First-principles data

Within DFT-r2SCAN, orthorhombic Dy3S2Cl5 [Pnma, #62] is found to have an isochoric specific heat capacity (298 K) of 0.321 J/(g K).